| Crystal | Symmetry | Method | Total spin moment [μB per formula unit] |
|---|---|---|---|
| strontium arsenide (Sr3As2) | Cmcm | DFT-r2SCAN | 0.00 |